We ran HSE06 on AgV in P4/nmm and found that its unit cell volume (4 atoms) is 61.28 Å³.
We ran r²SCAN+U on MnFr3O4 in P21/m and found that its unit cell volume (16 atoms) is 389.4 Å³.
We ran PET-OMat-S+D3(BJ) (machine-learned potential) on GaInSe2 in R3m and found that its unit cell volume (hexagonal axes) is 322.4 Å³ and its number of formula units Z is 3.
We ran rMS-RPBEl on BaGeAs2O8 in C2/m and found that its unit cell volume (Z = 2) is 357.4 Å³ and its volume per atom is 14.89 Å³.
We ran PBEsol on LaYIr4 in F-43m and found that its unit cell volume is 434.2 Å³ and its number of formula units Z is 4.
When NbHf2O6 in P21/c is calculated with r2SCAN, the unit cell volume (Z = 8) is 835.2 Å³.
When SnCu2Te3 in Imm2 is calculated with r2SCAN, the unit cell volume (12 atoms) is 344.5 Å³.
When gallium borate (GaBO3) in Cmcm is calculated with r2SCAN, the unit cell volume (20 atoms) is 179.6 Å³.
When Nb2ZrN in P4/nmm is calculated with vdW-DF2, the unit cell volume (Z = 2) is 131.0 Å³.
When Ag2HfSiO5 in P21/c is calculated with r²SCAN+rVV10, the unit cell volume (Z = 4) is 465.8 Å³.
When In4P2AsSb in Pm is calculated with LDA, the unit cell volume is 221.6 Å³ and the number of atoms in the cell is 8.
We ran r2SCAN on TcZr3 in Immm and found that its unit cell volume (8 atoms) is 164.7 Å³ and its volume per atom is 20.59 Å³.